Simulation summary

We ran PET-MAD-S 1.6 (machine-learned potential) on Sn3STe2 (I4/mmm) and found that its cell volume V is 360.8 Å³ and its number of formula units Z is 2.

When orthorhombic IrNiSi2 (Pmm2, no. 25) is calculated with DFT (PBEsol), the cell volume V is 49.74 Å³ and the number of atoms in the cell is 4.